Computed values

formula  symmetry  functional  result  observed
Zr$_2$Br$_3$Cl$_3$  P-62m, No. 189  r2SCAN+rVV10  mass density 3.80 g/cc; formation energy with respect to competing phases 11 meV per atom; cohesive energy E$_c$ 4.39 eV atom⁻¹  -
RbCrO$_2$ (rubidium chromium oxide)  P6$_3$/mmc, No. 194  r2SCAN+U  mass density 5.41 g/cc  -
La(OH)$_3$  Pmn2$_1$, No. 31  r2SCAN+D4  mass density 4.21 g/cc  La(OH)3 (hexagonal, P63/m): density 4.445 g/cm³
K$_2$LiScSb$_2$ (potassium lithium scandium antimonide)  Ibam, No. 72  DFT (PBE)  mass density 3.14 g/cc; cohesive energy E$_c$ 2.85 eV atom⁻¹  -
CaBe2Ge2-type YIr$_2$Si$_2$  -  r2SCAN meta-GGA  mass density 10.61 g/cc; formation energy with respect to competing phases 28 meV per atom; cohesive energy E$_c$ 6.69 eV atom⁻¹; DOS at E$_F$ 0.44 per eV per atom  -
Cs2SrH2F2  I4/mmm  r2SCAN+rVV10  mass density 3.77 g/cc; formation energy with respect to competing phases 25 meV per atom; cohesive energy E$_c$ 3.40 eV atom⁻¹  -
Hg$_3$ScBr$_6$ (mercury scandium bromide)  C2/m, No. 12  r2SCAN+rVV10  mass density 6.25 g/cc; cohesive energy E$_c$ 2.60 eV atom⁻¹  -
half-Heusler HfPtPb  -  r2SCAN+rVV10  mass density 14.65 g/cc; formation energy with respect to competing phases 28 meV per atom; cohesive energy E$_c$ 6.08 eV atom⁻¹  -
HfZr$_2$O (hafnium zirconium oxide)  C222$_1$, No. 20  r2SCAN meta-GGA  mass density 8.85 g/cc; formation energy with respect to competing phases 10 meV per atom; cohesive energy E$_c$ 6.64 eV atom⁻¹; DOS at E$_F$ 0.62 per eV per atom  -
SrN$_2$ (strontium nitride)  I4/mmm, No. 139  r2SCAN meta-GGA  mass density 4.23 g/cc; DOS at E$_F$ 0.48 per eV per atom  -
BaPtAs (barium platinum arsenide)  P-6m2, No. 187  DFT (PBEsol)  mass density 8.94 g/cc; DOS at E$_F$ 0.64 per eV per atom  -
CaEuAs$_2$ (calcium europium arsenide)  P-6m2, No. 187  r2SCAN meta-GGA  mass density 5.22 g/cc; formation energy with respect to competing phases 8 meV per atom; cohesive energy E$_c$ 3.81 eV atom⁻¹; DOS at E$_F$ 0.82 per eV per atom  -
Cs2ZrSeCl4  P4mm  r2SCAN meta-GGA  mass density 3.27 g/cc; cohesive energy E$_c$ 3.99 eV atom⁻¹  -
γ-Fe2SiO4  Fd-3m  r2SCAN+U  mass density 4.82 g/cc  density 4.849 g/cm³ (γ (spinel), 296 K, X-ray diffraction)
MoO2F2  Fmm2  r2SCAN+rVV10  mass density 4.37 g/cc; formation energy with respect to competing phases -32 meV per atom; cohesive energy E$_c$ 5.15 eV atom⁻¹  MoO2F2 (phase not stated): density 3.494 g/cm³ (298 K)
trirutile LiNbWO$_6$  -  r2SCAN meta-GGA  mass density 6.20 g/cc; formation energy with respect to competing phases 4 meV per atom; cohesive energy E$_c$ 6.25 eV atom⁻¹  -